First-principles data

In3Sb (Pmm2) / LDA / unit cell volume (4 atoms) 102.2 Å³
Ge2 In1 Sb1 Te5 (No. 8) / SevenNet-0 (machine-learned potential) / unit cell volume (18 atoms) 580.4 Å³